DFT results

| Formula | Theory | log10 dopant solubility [cm^-3] | Supersaturation (μ − μ$_{sat}$) [eV] |
|---|---|---|---|
| crystal of MoTe$_2$ with titanium doping of 10^16.5 per cm³, thermally annealed at 600 °C following 800 °C growth at anion share 1 under hydrogen at 10^−4 bar | VASP (PBEsol with hybrid band edges) | 19.45 | -0.786 |
| CuAlS2, doped with 10^18.5 cm⁻³ Zn, grown at 950 °C with anion share 1 and copper share 0.75 | VASP (PBEsol with hybrid band edges) | 21.06 | -0.742 |
| MoS$_2$ with 10^19 hafnium dopant atoms per cubic centimetre, synthesized at 900 °C with the anion share set to 0.6 | VASP (PBEsol) | 17.08 | 0.527 |